According to r2SCAN+rVV10, Sr5N2S2 [C2/m] has an elastic constant C11 of 91.8 GPa, an elastic constant C12 of 41.4 GPa, an elastic constant C13 of 30.7 GPa, an elastic constant C22 of 94.0 GPa, an elastic constant C23 of 50.2 GPa and an elastic constant C33 of 70.9 GPa.